First-principles data

Formula & Symmetry & System & measured & Functional & Remark & Result \\
\hline
Al$_3$CuIr$_2$Zr$_2$Hf & Amm2 & - & - & r2SCAN meta-GGA & - & EFG tensor eigenvalue V$_{zz}$ for Zr 7.95 ×10²¹ V/m²; Zr-site field-gradient asymmetry parameter 0.09 \\
SnZnTeO$_6$ & P321 & conduction electrons & - & r²SCAN+SOC & - & absolute Seebeck coefficient S(T = 300 K) at doping level N = 1e+18 cm⁻³ -325 μV/K; absolute Seebeck coefficient S(T = 300 K) at doping level N = 1e+19 cm⁻³ -144 μV/K; absolute Seebeck coefficient S(T = 300 K) at doping level N = 1e+20 cm⁻³ -39 μV/K \\
C$_{10}$H$_{24}$Br$_2$GeP$_2$ & C2/c & - & - & r²SCAN+rVV10 & - & E$_{form}$ -0.22 eV per atom \\
Mg2BrI3 & Pm & - & - & rVV10 & - & lowest zone-center optical phonon frequency (negative if imaginary) 61.06 cm⁻¹ \\
InAuZr & F-43m & - & - & HSE06 with spin-orbit coupling where it matters, at 300 K & - & conduction-band DOS effective mass from HSE06 1.05 m_e \\
AgRbS & Cmcm & - & - & r²SCAN+rVV10 & - & convex hull distance ΔE$_{hull}$ 0.0 meV atom⁻¹; atomisation energy per atom 3.14 eV per atom; volumetric mass density 4.39 g/cm^3 \\
rutile MgF$_2$ & - & conduction electrons & - & HSE06+SOC & - & absolute Seebeck coefficient S(T = 900 K) at doping level N = 1e+18 cm⁻³ -555 μV/K; absolute Seebeck coefficient S(T = 900 K) at doping level N = 1e+19 cm⁻³ -358 μV/K; absolute Seebeck coefficient S(T = 900 K) at doping level N = 1e+20 cm⁻³ -173 μV/K \\
PaNa$_2$Te$_3$ & C2/m & - & - & r²SCAN+rVV10 & - & E$_{form}$ -1.16 eV per atom \\
La4ScIn3 & I4/mmm & - & - & r2SCAN meta-GGA & metallic, and in good metals electrons carry most of the heat & ratio of bulk modulus to shear modulus 2.04; longitudinal sound velocity 3.23 km/s; v$_t$ 1.76 km/s; Debye sound velocity v$_D$ 1.96 km/s; T$_{Debye}$ 187 K; lower limit of lattice thermal conductivity 0.39 W/(m K) \\
TiYO$_3$F & C2/m & - & - & r2SCAN meta-GGA & - & elastic shear modulus 42.7 GPa; tensile modulus 111 GPa; Poisson's ratio (μ) 0.30; volumetric mass density 4.16 g/cm^3; bulk modulus under hydrostatic loading 81.7 GPa; universal anisotropic index 1.4 \\
BaNaBO$_3$ & C2/m & - & - & r2SCAN meta-GGA & - & convex hull distance ΔE$_{hull}$ 0.0 meV atom⁻¹; atomisation energy per atom 5.71 eV per atom; volumetric mass density 4.50 g/cm^3 \\
SnCa$_3$Sr$_3$S$_8$ & R-3m & holes in the valence band & - & r²SCAN+SOC & - & maximum power factor divided by relaxation time at 300 K 12 ×10¹⁰ W/(m K² s); maximum power factor divided by relaxation time at 600 K 31 ×10¹⁰ W/(m K² s); maximum power factor divided by relaxation time at 900 K 40 ×10¹⁰ W/(m K² s) \\
IrCo$_5$(20-1) surface & C2/m & Co-terminated, with Co and Co beneath & - & r2SCAN meta-GGA & - & electron work function 4.83 eV \\
perovskite MnYO$_3$ & - & 600 K & - & r²SCAN+U & - & median MFP of heat-carrying phonons 9.3 nm; thermal-conductivity-weighted median phonon group velocity 3.3 km/s; τ$_{median}$ of heat-conducting phonons 2.6 ps \\
ThCaH$_4$ & P4/mmm & - & - & r2SCAN meta-GGA & - & calculated band gap with SOC 0.00 eV \\
Ru4Al3Ge & Im-3m & - & - & r2SCAN meta-GGA & - & bulk elastic modulus 232 GPa \\
Ir$_3$Mn & Pmm2 & - & - & r²SCAN+SOC & - & magnetocrystalline anisotropy constant 8.42 MJ/m³; MAE 2.9 meV per magnetic atom \\
Mn$_2$YbSi$_2$ & I4/mmm & - & - & r2SCAN meta-GGA & - & volume per atom 16.7 A^3/atom \\
RhRuBa$_2$Si$_2$ & P-4m2 & - & - & r²SCAN+rVV10 & - & density of states at the Fermi level 0.45 per eV per atom \\
Ga$_3$AgMg$_2$ & Pmm2 & - & - & r2SCAN meta-GGA & - & E$_{form}$ -0.12 eV per atom \\
CsNF$_6$ & R-3m & - & - & r2SCAN meta-GGA & - & effective mass of holes in the a–b plane 13 m_e; hole effective mass along [001] 6.2 m_e \\
Cu$_2$PS$_5$ & P1 & - & - & r²SCAN+rVV10 & - & hole effective mass m$_h$* at 15° from [100] 1.5 m_e; m$_h$* at 15° from [111] 1.6 m_e; m$_h$* at 16° from [01−1] 5.9 m_e \\
AlCuAgIr & F-43m & - & - & r²SCAN+SOC & - & electronic DOS in a window of about ±0.2 eV centered on the Fermi energy 0.335 states/eV per atom \\
GaAgTi & P6$_3$/mmc & - & - & MACE-MPA-0 (machine-learned potential) & - & lowest zone-center optical phonon frequency (negative if imaginary) 54.61 cm⁻¹ \\
V$_2$TaMnO$_8$ & Cmmm & - & - & r²SCAN+U & - & average electron effective mass 2.20 m_e \\
ScPdZn & Cmcm & - & - & r2SCAN meta-GGA & - & ⟨V$_{Bader}$⟩(Sc) 11.4 Å^3; ⟨V$_{Bader}$⟩(Pd) 23.8 Å^3; ⟨V$_{Bader}$⟩(Zn) 16.0 Å^3 \\
α-Cu$_2$P$_2$O$_7$ & - & - & density = 4.15 g/cm³ & r2SCAN meta-GGA & - & elastic shear modulus 48.6 GPa; tensile modulus 124 GPa; Poisson's ratio (μ) 0.28; volumetric mass density 4.06 g/cm^3; bulk modulus under hydrostatic loading 68.7 GPa; universal anisotropic index 3.5 \\
ordered Ba$_{0.5}$Ca$_{0.5}$BiO$_{2}$I & Amm2, no. 38 & +3% biaxial strain in the (001) plane & - & HSE06 hybrid DFT & - & calculated minimum vertical band gap 3.982 eV \\
Y$_2$GeO$_7$C & P-1 & conduction electrons & - & r²SCAN+SOC & - & absolute Seebeck coefficient S(T = 900 K) at doping level N = 1e+18 cm⁻³ -615 μV/K; absolute Seebeck coefficient S(T = 900 K) at doping level N = 1e+19 cm⁻³ -418 μV/K; absolute Seebeck coefficient S(T = 900 K) at doping level N = 1e+20 cm⁻³ -232 μV/K; absolute Seebeck coefficient S(T = 900 K) at doping level N = 1e+21 cm⁻³ -99 μV/K \\
Sn$_3$Pt/HfSiO$_4$ gate stack & - & - & - & r²SCAN with HSE06 band edges & a learned potential made the glass; doubtful & p-type barrier height 4.184 eV \\
LiRh2Ge & Fm-3m & - & - & r2SCAN meta-GGA & - & ε$_1$ at 633 nm 0.39; imaginary relative permittivity (2nk) at 633 nm 16 \\
InAu$_2$Pd$_8$ & C2/m & - & - & r2SCAN meta-GGA & - & interband contribution to ε$_2$ at 3 eV 10; interband contribution to ε$_2$ at 5 eV 5.3 \\